Within r2SCAN+rVV10, the (100) surface of SrI2 (Pbca) is found to have a surface energy of 0.30 J/m2. Within r2SCAN, the (100) face of SrPtZn (Pnma) is found to have a surface energy of 0.87 J/m2. The (102) face of MnNiAl2 (P4/mmm) was studied in r2SCAN, where its surface energy equals 1.66 J/m2. The (10-10) face of Ni7B3 (P6_3mc) (non-spin-polarized) was studied in r2SCAN, where its surface energy equals 2.40 J/m2. Within r2SCAN+rVV10, the (113) face of Nb8Fe (Fmmm) is found to have a surface energy of 2.77 J/m2. The (210) surface of BeAl2O4 (Pnma) was studied in r2SCAN, where its surface energy equals 2.17 J/m2. Within PBEsol, the (301) surface of Ni8Sn (I4/mmm) is found to have a surface energy of 1.94 J/m2. The (001) surface of Ruddlesden-Popper Ba2SnO4 (I4/mmm) (ending in O over Ba) was studied in r2SCAN, where its surface energy equals 0.55 J/m2. The (010) face of Na2Mg2FeH8 (Pbam) (H-terminated, with NaH beneath) was studied in r2SCAN, where its surface energy equals 0.50 J/m2. The (100) face of Pb2PtSn3O12 (Cmmm) was studied in r2SCAN+rVV10, where its surface energy equals 1.40 J/m2. The (110) face of Cd3Zn5Br16 (C2) was studied in r2SCAN+rVV10, where its surface energy equals 0.24 J/m2. Within r2SCAN+rVV10, the (20-1) face of In5Te (Cm) is found to have a surface energy of 0.37 J/m2. Within r2SCAN, the (001) face of Sc4Ag3Ga (P4/mmm) is found to have a surface energy of 1.50 J/m2. Within r2SCAN, the (110) face of CuMoO4 (copper molybdate) (Cmcm) (9.6 Å thick layer) is found to have a surface energy of 2.19 J/m2. The (0001) face of Mn2Co12Ir12B (P3) was studied in r2SCAN, where its surface energy equals 2.09 J/m2. Within r2SCAN, the (21-30) face of BaPd3Ag2 (P6/mmm) (remark: perhaps lowered by a distortion) is found to have a surface energy of 1.07 J/m2. The (21-31) face of ThRu3Si2 (P6/mmm) was studied in PBEsol, where its surface energy equals 2.13 J/m2. The (10-1) surface of Sr2TmSbO6 (P21/c) (ending in O over O and O) was studied in r2SCAN, where its surface energy equals 1.45 J/m2. The (01-15) face of Ti5Al2CN2 (R-3m) was studied in r2SCAN, where its surface energy equals 2.02 J/m2. Within PET-OMat-S (machine-learned potential), the (001) face of Mn3Co2 (C2/c) (11.7 Å thick layer) is found to have a surface energy of 3.01 J/m2. Within r2SCAN, the (100) face of Hf5ZrN4 (C2/m) is found to have a surface energy of 1.76 J/m2. The (101) face of MgZr2Ir3 (P4/mmm) (12.4 Å thick layer) was studied in LDA (remark: doubtful: it includes the strain energy of another functional's geometry), where its surface energy equals 2.50 J/m2. The (11-20) face of FrScSe2 (P6_3/mmc) (4.0 Å thick layer) was studied in PBEsol, where its surface energy equals 0.23 J/m2. The (001) face of Mg2NbN3 (Imm2) was studied in r2SCAN (remark: may be polar), where its surface energy equals 1.47 J/m2. Within r2SCAN, the (101) face of LuCr2Zn4 (I4/mmm) is found to have a surface energy of 1.65 J/m2. The (100) face of SiSeS (C2/m) (Se-terminated, with S beneath) was studied in r2SCAN+rVV10, where its surface energy equals 0.12 J/m2. The (122) face of Cd4TeSe3 (Pmm2) was studied in r2SCAN+rVV10, where its surface energy equals 0.44 J/m2. The (10-10) face of Y3MnAl3Si2 (P-62m) (17.7 Å thick layer) was studied in HSE03 (remark: not the ground state; doubtful: it includes the strain energy of another functional's geometry), where its surface energy equals 1.36 J/m2. The (105) face of Re2Al (I4/mmm) was studied in PBEsol, where its surface energy equals 3.17 J/m2. Within r2SCAN, the (31-1) face of ZrTiC (C2/m) is found to have a surface energy of 1.88 J/m2. The (10-14) face of LuInO3 (R-3) was studied in r2SCAN, where its surface energy equals 1.50 J/m2. The (11-20) face of RuNi2Cu (P-6m2) (6.4 Å thick layer) was studied in PBEsol, where its surface energy equals 2.68 J/m2.